[HSE06] Ni2Co2AgNb in Imm2, No. 44 (remark: doubtful): volume of the conventional unit cell = 157.8 Å³, number of formula units Z = 2
[HSE06] PtCr2WC in P4/mmm, No. 123: volume of the conventional unit cell = 64.37 Å³, number of atoms in the cell = 5
[r²SCAN+U] W2Y2O7 in C2, No. 5: volume of the conventional unit cell = 547.4 Å³, number of atoms in the cell = 44
[r2SCAN] TaBa2O3N in I4mm, No. 107: volume of the conventional unit cell = 229.2 Å³, number of atoms in the cell = 14